Within r2SCAN meta-GGA, the barium palladium silicide Ba4Pd4Si3 (C2/c, no. 15) is found to have a distance to the convex hull of 78 meV atom⁻¹, a cohesive energy per atom of 4.19 eV/atom, a DOS at the Fermi level of 0.38 per eV per atom, a band-structure Sommerfeld coefficient γ_band of 9.8 mJ/(mol K²) and a theoretical density of 6.08 g/cm³.

VW4Si3 (I4/mcm) was studied in r2SCAN meta-GGA, where its distance to the convex hull equals 0.0 meV atom⁻¹, its cohesive energy per atom equals 6.62 eV/atom, its DOS at the Fermi level equals 0.45 per eV per atom, its band-structure Sommerfeld coefficient γ_band equals 8.48 mJ/(mol K²), its theoretical density equals 13 g/cm³ and its E_form (SOC) equals -0.279 eV/atom.

the yttrium nickel silicide Y2NiSi2 (C2/m, no. 12) was studied in r2SCAN meta-GGA, where its distance to the convex hull equals 21 meV atom⁻¹, its cohesive energy per atom equals 5.30 eV/atom, its DOS at the Fermi level equals 0.46 per eV per atom, its band-structure Sommerfeld coefficient γ_band equals 5.40 mJ/(mol K²) and its theoretical density equals 5.14 g/cm³.

Within r2SCAN meta-GGA, the Y-Pd-Au compound Y8Pd2Au (C2/m, no. 12) is found to have a distance to the convex hull of 67 meV atom⁻¹, a cohesive energy per atom of 4.53 eV/atom, a DOS at the Fermi level of 0.98 per eV per atom, a band-structure Sommerfeld coefficient γ_band of 25.3 mJ/(mol K²), a theoretical density of 6.24 g/cm³ and an E_form (SOC) of -0.483 eV/atom.

VNiPt2 (P4/mmm) was studied in r2SCAN meta-GGA, where its distance to the convex hull equals 48 meV atom⁻¹, its cohesive energy per atom equals 5.62 eV/atom, its DOS at the Fermi level equals 0.88 per eV per atom, its band-structure Sommerfeld coefficient γ_band equals 8.32 mJ/(mol K²), its theoretical density equals 15.23 g/cm³ and its E_form (SOC) equals -0.443 eV/atom.

Within r2SCAN meta-GGA, Ag2ZrAl (P4mm) is found to have a distance to the convex hull of 103 meV atom⁻¹, a cohesive energy per atom of 3.93 eV/atom, a DOS at the Fermi level of 0.58 per eV per atom, a band-structure Sommerfeld coefficient γ_band of 5.48 mJ/(mol K²) and a theoretical density of 7.68 g/cm³.

PtIr2Mg3Y2La (Amm2, no. 38) was studied in r2SCAN meta-GGA, where its distance to the convex hull equals 1 meV atom⁻¹, its cohesive energy per atom equals 4.93 eV/atom, its DOS at the Fermi level equals 0.50 per eV per atom, its band-structure Sommerfeld coefficient γ_band equals 10.62 mJ/(mol K²), its theoretical density equals 8.39 g/cm³ and its E_form (SOC) equals -0.773 eV/atom.

the Ti-Cr-Ag compound TiCrAg (P4/nmm, no. 129) was studied in r2SCAN meta-GGA, where its distance to the convex hull equals 46 meV atom⁻¹, its cohesive energy per atom equals 3.67 eV/atom, its DOS at the Fermi level equals 0.29 per eV per atom, its band-structure Sommerfeld coefficient γ_band equals 2.04 mJ/(mol K²) and its theoretical density equals 7.32 g/cm³.

the Fe-Pt-Au compound FePt2Au (P4/mmm, no. 123) was studied in r2SCAN meta-GGA, where its distance to the convex hull equals 31 meV atom⁻¹, its cohesive energy per atom equals 5.06 eV/atom, its DOS at the Fermi level equals 0.44 per eV per atom, its band-structure Sommerfeld coefficient γ_band equals 4.12 mJ/(mol K²), its theoretical density equals 17.49 g/cm³ and its E_form (SOC) equals -0.186 eV/atom.

NaBaFeCmO6 (F-43m, no. 216) was studied in r2SCAN+U, where its distance to the convex hull equals 91 meV atom⁻¹, its DOS at the Fermi level equals 0.06 per eV per atom, its band-structure Sommerfeld coefficient γ_band equals 0.18 ×10⁻⁴ k_B/K per atom, its theoretical density equals 6.93 g/cm³, its total magnetic moment equals 9 μB per formula unit and its E_form (SOC) equals -2.277 eV/atom.

Within r2SCAN meta-GGA, SrCa2Rh3O8 (R3m) is found to have a distance to the convex hull of 86 meV atom⁻¹, a cohesive energy per atom of 5.09 eV/atom, a DOS at the Fermi level of 0.08 per eV per atom, a band-structure Sommerfeld coefficient γ_band of 2.8 mJ/(mol K²) and a theoretical density of 5.34 g/cm³.

Within r2SCAN meta-GGA, the yttrium silicide Y2Si3 (Cmcm, no. 63) is found to have a distance to the convex hull of 44 meV atom⁻¹, a cohesive energy per atom of 5.16 eV/atom, a DOS at the Fermi level of 0.36 per eV per atom, a band-structure Sommerfeld coefficient γ_band of 4.25 mJ/(mol K²) and a theoretical density of 4.35 g/cm³.